First-principles data

Cd4SSe3 (space group Pmmm) (on the lattice of Sn4SSe3) was studied in GGA-PBEsol, where its lowest optical phonon at the zone centre (negative if imaginary) equals -114.5 cm⁻¹.

Ti<sub>2</sub>Mo<sub>2</sub>GeSi (space group P4mm, No. 99) was studied in r²SCAN, where its density equals 7.120 g/cm³, its mean distance to the nearest neighbour equals 2.564 Å, its lattice constant a equals 3.563 Å, its lattice constant c equals 7.134 Å and its mean distance from Mo to its 5 nearest neighbours equals 2.605 Å.

Mo replacing Ga (Mo<sub>Ga</sub>) in beta-Ga<sub>2</sub>O<sub>3</sub> was studied in PBE0, where its transition level above valence band (+3/+2) equals 1.73 eV, its transition level above valence band (+2/+1) equals 2.44 eV and its transition level above valence band (+1/0) equals 3.52 eV.

Within HSE06, Ba<sub>3</sub>La<sub>2</sub>Cr<sub>2</sub>Ti<sub>3</sub>O<sub>15</sub> (space group Cmmm, No. 65) is found to have a sizes of the largest moments within atomic spheres (Cr) of 2.38 μB.

RhPt<sub>6</sub>Au (space group P4/mmm, No. 123) was studied in r2SCAN + spin-orbit coupling, where its magnetic anisotropy field equals 37 T, its magnetic hardness parameter equals 7.69, its bound on the energy product equals 20 kJ/m³ and its spin magnetisation equals 0.31 T.

Within HSE06, ZrScRh<sub>10</sub> (space group C2/m, No. 12) (-0.75% strain applied along the [100] axis) is found to have a volume of 14.4 Å³/atom.

Within r²SCAN, KMo<sub>6</sub>S<sub>8</sub> (space group R-3, No. 148) is found to have a mean spins with what they induce (Mo) of 0.22 μB.

Within r²SCAN, Ba7Pt(BO3)6 (space group R-3) is found to have a mean phonon frequency (Ba) of 101 cm-1, a mean phonon frequency (Pt) of 187 cm-1, a mean phonon frequency (B) of 876 cm-1 and a mean phonon frequency (O) of 458 cm-1.

Within GGA-PBEsol, Sn<sub>2</sub>Ge<sub>3</sub>C (space group P3m1, No. 156) is found to have a formation energy of 0.41 eV/atom.

Within HSE06, BaMg<sub>2</sub>Sb<sub>2</sub> (space group P-3m1, No. 164) is found to have a theoretical band gap of 1.36 eV.

A (001)-oriented surface of PdP<sub>2</sub>O<sub>6</sub> (space group Pmna, No. 53) (outermost layer half a layer of O, subsurface 2 O and PdP<sub>2</sub>) was studied in r²SCAN, where its theoretical gap at face equals 1.28 eV.

Within r2SCAN shifted to the HSE06 gap, TlCuO (space group I-4m2, No. 119) is found to have a theoretical onset above band gap of 0.38 eV, an onset of direct absorption at 10 per μm of 2.24 eV, a direct absorption at 589 nm of 5.9 per μm and an efficiency of an ideal solar cell 0.5 μm thick by direct absorption of 20.6 %.

Y<sub>5</sub>RuIn<sub>4</sub> (space group P4/mmm, No. 123) was studied in r²SCAN, where its resistivity times mean free path along worst axis equals 29.0 ×10⁻¹⁶ Ω m².

cubic perovskite BaNbO<sub>3</sub> (space group Pm-3m, No. 221) was studied in r2SCAN+rVV10, where its plasma frequency along a equals 4.73 eV, its plasma frequency along b equals 4.73 eV, its plasma frequency along c equals 4.73 eV and its highest plasma frequency of any direction equals 4.73 eV.

YAg<sub>2</sub>Ge<sub>2</sub> (space group I4/mmm, No. 139) was studied in r²SCAN (remark: metallic, and in good metals electrons carry most of the heat), where its bulk over shear modulus equals 2.22, its longitudinal sound speed equals 4.42 km/s, its transverse sound speed equals 2.34 km/s, its mean sound speed equals 2.62 km/s, its Debye temperature equals 289 K and its minimum lattice thermal conductivity equals 0.70 W/(m K).

Zr replacing Y (Zr<sub>Y</sub>) in tetragonal YNbO<sub>4</sub> (space group I4<sub>1</sub>/a, No. 88) was studied in r2SCAN with HSE06 band edges (remark: further charges may be stable), where its transition level above valence band (+1/0) equals 4.37 eV and its transition level below conduction band (+1/0) equals 1.08 eV.

Ba<sub>2</sub>MnSe<sub>3</sub> (space group Pnma, No. 62) was studied in r2SCAN+rVV10, where its rms displacement along one axis at 298 K (Ba) equals 0.104 Å, its rms displacement along one axis at 298 K (Mn) equals 0.105 Å and its rms displacement along one axis at 298 K (Se) equals 0.104 Å.

Pt(110) [Fm-3m]/TiW(111) [Fd-3m] [bcc (111)], fit 4 was studied in r2SCAN+rVV10, where its work of separation equals 7.51 J/m², its shortest distance across equals 2.52 Å and its contact potential equals 2.10 eV.

Within HSE06, Ce replacing Zr (Ce<sub>Zr</sub>) in glassy O-Zr (33.3 at.% Zr, balance O) (remark: this method missed its lab check; a learned potential made the glass) is found to have a standard deviation over sites of the vertical level above valence band (charge 0 to -1) of 0.24 eV and a standard deviation over sites of the vertical level above valence band (charge -1 to 0) of 0.25 eV.

Within PBEsol on HSE06 bands + spin-orbit coupling, 3R-MoTe<sub>2</sub> (P = 3 GPa) (remark: doubtful) is found to have an electron mobility at 300 K (mean over directions) of 175.8 cm²/(V s), an electron mobility at 300 K (in the basal plane) of 152.1 cm²/(V s), an electron mobility at 300 K (along c) of 223.1 cm²/(V s) and a hole mobility at 300 K (along c) of 20.40 cm²/(V s).

Hf<sub>6</sub>SnBi<sub>2</sub> (space group P-62m, No. 189) was studied in mBEEF, where its theoretical band gap equals 0.00 eV.

Within r²SCAN, RhCuF<sub>6</sub> (space group C2/m, No. 12) (33% unlike-species pairs, C2/m ordering) is found to have a largest spin moment on one atom of 1.035 μB.

Within r2SCAN+rVV10 with HSE06 band edges, a N monovacancy (V<sub>N</sub>) in La<sub>4</sub>N<sub>2</sub>Se<sub>3</sub> (space group C2/c, No. 15) (Δμ at the growth limit of lowest defect ΔH<sub>f</sub>) (remark: further charges may be stable) is found to have a formation energy with Fermi level in mid gap of -0.60 eV.

Within HSE06, RbIn<sub>2</sub>BiI<sub>6</sub> (space group R3, No. 146) is found to have a density of 4.252 g/cm³, a mean distance to the nearest neighbour of 3.223 Å, a lattice constant a of 8.708 Å, a lattice constant c of 22.94 Å and a mean distance from the Rb site to its 6 nearest neighbours of 3.724 Å.